First-principles data

Calculations on the interface between La and AlAs(110) with r2SCAN with HSE06 band edges (remark: this method failed a lab check: a barrier's change between two contacts on one III–V crystal; this method failed a lab check: a barrier's change between two nitrides or other such compounds on Si or Ge) yield an n-type barrier height of 0.620 eV and a p-type barrier height of 1.37 eV.
Measurements on Rh on InP find a Schottky barrier for holes of 0.81 eV (in hydrogen). With r2SCAN with HSE06 band edges, we obtain for the interface between Rh and InP(110) (remark: this method failed a lab check: a barrier's change between two contacts on one III–V crystal; this method failed a lab check: a barrier's change between two nitrides or other such compounds on Si or Ge) an n-type barrier height of 0.36 eV and a p-type barrier height of 0.98 eV.